{"formula": "ThMgCo4", "sg": "F-43m", "xc": "r2SCAN", "magnetic moment per atom [Bohr magnetons per atom]": 0.7}
{"formula": "Ti2GeSiO8", "sg": "C2/m", "case": "on the lattice of Sn2GeSiO8", "xc": "LAK", "theoretical minimum direct band gap [eV]": 1.457}
{"formula": "ZrPb3", "sg": "Pm-3m", "xc": "PBE", "crystal density [g/cm3]": 10.72, "energy relative to the most stable decomposition products [meV atom⁻¹]": 257, "crystal binding energy relative to isolated atoms [eV per atom]": 3.62, "D(EF) [per eV per atom]": 1.05}
{"formula": "WTe2O7", "sg": "Pmn21", "xc": "r²SCAN+D4", "crystal density [g/cm3]": 5.82, "energy relative to the most stable decomposition products [meV atom⁻¹]": 66}
{"formula": "TiCoBi", "sg": "F-43m", "xc": "PBEsol", "static k value": 34}
{"formula": "Pb3CdSe4", "sg": "R-3m", "xc": "PBEsol", "remark": "without LO-TO splitting", "top zone-centre optical mode [1/cm]": 153}
{"formula": "Zr2TeSe3", "case": "sheet", "xc": "PET-MAD-S 1.6 (machine-learned potential)", "enthalpy of formation [eV per atom]": -1.4}
{"formula": "Cs2Cu7Te2Se4", "sg": "P4mm", "xc": "r2SCAN", "enthalpy of formation [eV per atom]": -0.5}